DFT results

At the r²SCAN level, Sr4Ca2Pb2Mg3NiW4O24 (P-1) shows a unit cell volume (Z = 1) of 489.6 Å³.

According to GGA-PBEsol, BeAl2SiN4 (I-42m) has a unit cell volume (Z = 2) of 151.0 Å³.

According to r²SCAN, Ti3Al2 (R-3m) has a unit-cell volume (hexagonal axes) of 247.6 Å³, a number of formula units Z of 3 and a volume per atom of 16.50 Å³.

At the MACE-MPA-0 (machine-learned potential) level, InGeI3 (Cmcm) shows a volume of the unit cell (20 atoms) of 755.3 Å³.

According to PET-MAD-S 1.6 (machine-learned potential), NaAlSiO4 (I-4) has a unit-cell volume (Z = 2) of 186.5 Å³ and a volume per atom of 13.32 Å³.

According to MACE-MPA-0 (machine-learned potential), TiMnAu4 (Cmmm) has a cell volume of 205.6 Å³ and a number of formula units Z of 2.

At the B3LYP level, Ba2ZrTiO6 (Fm-3m) shows a unit cell volume of 560.0 Å³ and a number of formula units Z of 4.

At the r²SCAN level, Tl3Ge2F11 (I4/mmm) shows a volume of the unit cell (Z = 2) of 552.0 Å³ and a volume per atom of 17.25 Å³.

According to GGA-PBE, Mn3Co4Ge4 (Immm) has a conventional cell volume of 297.0 Å³ and a number of atoms in the cell of 22.

According to r²SCAN, Pb4SSeTe2 (P2/m) has a volume of the conventional unit cell of 250.5 Å³ and a number of formula units Z of 1.

At the PET-OMat-S (machine-learned potential) level, ZrSiTe (P4/nmm) shows a unit cell volume (Z = 2) of 140.5 Å³.

According to vdW-DF-cx, Mg4CuGa (I422) has a unit-cell volume of 230.0 Å³ and a number of formula units Z of 2.